{"compound": "Pb4MgS4Se", "space_group": "R-3m", "method": "DFT-PBEsol", "wavenumber of the lowest-lying optical phonon at the Brillouin zone centre (negative if imaginary) [cm-1]": 34.95}
{"compound": "GaAl5N3P3", "space_group": "P3m1, no. 156", "method": "PET-OMat-S (machine-learned potential)", "elastic constant C44 [GPa]": 53.10, "νH": 0.276, "hardness (Vickers, empirical estimate) [GPa]": 8.817, "longitudinal wave velocity of the polycrystalline aggregate [km/s]": 7.817, "polycrystalline transverse sound velocity [km/s]": 4.351, "θD from elastic constants [K]": 581.9}
{"compound": "KMo3Se3", "space_group": "P63/m", "method": "DFT (r2SCAN)", "remark": "metallic, and in good metals electrons carry most of the heat", "K/G": 1.73, "vl [km/s]": 3.31, "shear wave velocity [km/s]": 1.89, "average sound velocity [km/s]": 2.10, "Debye temperature [K]": 219, "minimum phonon thermal conductivity [W/(m·K)]": 0.48}
{"compound": "lithium carbodiimide", "space_group": "I4/mmm, no. 139", "system": "electrons as charge carriers", "method": "HSE06 + spin-orbit coupling", "600 K Seebeck coefficient when doped to 1e+18 carriers per cubic centimeter [μV K⁻¹]": -571, "600 K Seebeck coefficient when doped to 1e+19 carriers per cubic centimeter [μV K⁻¹]": -374, "600 K Seebeck coefficient when doped to 1e+20 carriers per cubic centimeter [μV K⁻¹]": -189, "600 K Seebeck coefficient when doped to 1e+21 carriers per cubic centimeter [μV K⁻¹]": -65}
{"compound": "VB2(10-11)/BeO(10-10) contact", "method": "r2SCAN+rVV10 with HSE06 band edges", "remark": "this method failed a lab check: a barrier's change between two metals on one substrate", "barrier height ΦBn [eV]": 4.95, "barrier height ΦBp [eV]": 4.65}
{"compound": "rubidium telluride", "space_group": "P6_3/mmc, no. 194", "method": "r2SCAN+rVV10", "⟨V_Bader⟩(Rb) [Å³]": 30.4, "⟨V_Bader⟩(Te) [Å³]": 62.9}
{"compound": "NaMgCrCl6", "space_group": "P-31c", "method": "hybrid DFT (HSE06)", "calculated minimum direct energy gap [eV]": 4.11}
{"compound": "Ti2NbSe3Te3", "space_group": "P3m1, no. 156", "method": "r2SCAN+rVV10", "average volume per atom [Å³ per atom]": 24.6}
{"compound": "Pd6AuCu2Sn3", "space_group": "Pmmm, no. 47", "method": "r2SCAN+SOC", "remark": "doubtful: it includes the strain energy of another functional's geometry", "ΔEf [eV atom⁻¹]": -0.35}
{"compound": "Y2Mg2Cu3", "space_group": "C2/m, no. 12", "method": "DFT (r2SCAN)", "volume-normalised absorption cross-section of a small spherical particle in water over 400–700 nm [μm²/μm³]": 24, "volume-normalised absorption cross-section of a small spherical particle in water over 700–1350 nm [μm²/μm³]": 5.7}
{"compound": "NaCo(CO3)(PO4)", "space_group": "P2_1, no. 4", "method": "r2SCAN+U", "NN C–O separation [Å]": 1.22, "NN P–O separation [Å]": 1.52, "NN Co–O separation [Å]": 1.82, "NN Na–O separation [Å]": 2.25}
{"compound": "BaCe2FeS5(1 0 1) surface", "space_group": "I4/mcm, no. 140", "system": "a half layer of S termination above S, Ce and S", "method": "DFT (r2SCAN)", "vacuum work function [eV]": 4.60}
{"compound": "Y5Rh2Ir", "space_group": "Pbam, no. 55", "method": "DFT (r2SCAN)", "average interband ε₂ between 800 and 2500 nm": 38}
{"compound": "Sc3Te2Se2", "space_group": "C2/m", "method": "r2SCAN+rVV10", "44 component of the elastic stiffness tensor in Voigt notation [GPa]": 35.5, "55 component of the elastic stiffness tensor in Voigt notation [GPa]": 33.9, "66 component of the elastic stiffness tensor in Voigt notation [GPa]": 48.2, "15 component of the elastic stiffness tensor in Voigt notation [GPa]": 6.9, "25 component of the elastic stiffness tensor in Voigt notation [GPa]": -6.7, "35 component of the elastic stiffness tensor in Voigt notation [GPa]": 9.3}
{"compound": "MoAl3", "space_group": "C2/m, no. 12", "method": "DFT (r2SCAN)", "ρλ product along the least favorable axis [×10⁻¹⁶ Ω m²]": 971}
{"compound": "LuFe2Si2(0 0 1) surface", "space_group": "I4/mmm, no. 139", "system": "Si termination above 2 Fe and, on the other side, Lu termination above Si", "method": "DFT (r2SCAN)", "surface energy averaged over both terminations [J m⁻²]": 2.08, "mean surface stress (fxx + fyy)/2 (tension positive) [N/m]": 0.4}
{"compound": "SrCoGa5", "space_group": "P4/mmm, no. 123", "method": "DFT (r2SCAN)", "cobalt 3d occupation number per atom": 8.0, "EF-referenced center of mass of the occupied Co 3d partial DOS [eV]": -1.53, "gallium 4s occupation number per atom": 1.2, "EF-referenced center of mass of the occupied Ga 4s partial DOS [eV]": -5.89, "gallium 4p occupation number per atom": 2.1, "EF-referenced center of mass of the occupied Ga 4p partial DOS [eV]": -2.95}
{"compound": "MoNiP8", "space_group": "P-31c", "method": "HSE06 + spin-orbit coupling", "equilibrium electron-hole pair density of the undoped crystal at 300 K [per cm³]": 4.8e+19, "equilibrium electron-hole pair density of the undoped crystal at 600 K [per cm³]": 1.2e+20, "equilibrium electron-hole pair density of the undoped crystal at 900 K [per cm³]": 2.4e+20}
{"compound": "wurtzite MgSe", "space_group": "P63mc", "method": "hybrid DFT (HSE06)", "calculated bandgap energy [eV]": 3.66, "experiment": "MgSe (zinc blende, F-43m): band gap = 4.05 eV (300 K)"}
{"compound": "Zr2W2C3", "space_group": "C2/m, no. 12", "method": "DFT (r2SCAN)", "interband ε2 at 0.5 eV": 51, "interband ε2 at 0.75 eV": 33, "interband ε2 at 1 eV": 26, "interband ε2 at 1.25 eV": 21, "interband ε2 at 1.5 eV": 18, "interband ε2 at 2 eV": 15}
{"compound": "Sc4ZnIn3", "space_group": "P4/mmm, no. 123", "method": "DFT (r2SCAN)", "hyperbolic bandwidth [eV]": 0.00, "average interband ε₂ between 800 and 2500 nm": 32}
{"compound": "Sc3Fe(0 0 1) surface", "space_group": "Cmcm, no. 63", "method": "DFT (r2SCAN)", "vacuum work function [eV]": 2.95}
{"compound": "single-layer PtSe2 on an In(001) electrode", "method": "r2SCAN+rVV10", "unrelaxed W_sep [J m⁻²]": 0.525, "interfacial spacing [Å]": 2.90, "contact work function [eV]": 4.07}
{"compound": "Al3P2As", "space_group": "P3m1", "system": "+2.25% biaxial strain in the (0001) plane", "method": "DFT-PBEsol", "ΔE vs. the undeformed cell [meV per atom]": 11.39, "half-trace of the in-plane stress tensor (compression negative) [GPa]": 3.728}